DFT results

Formula; Space group; Theory; Result
Pb3S2I2; C2/m; r²SCAN; "unit-cell volume 500.5 Å³; number of formula units Z 2"
HgI6K2Zr; R3, No. 146; r2SCAN+rVV10; "unit-cell volume (hexagonal axes) 1301 Å³; number of formula units Z 3; volume per atom 43.37 Å³"
SSe3Sn2; Fmm2, No. 42; HSE06; unit-cell volume (24 atoms) 598.6 Å³
NaAlSe2; C2/c; LDA; unit-cell volume (Z = 4) 369.2 Å³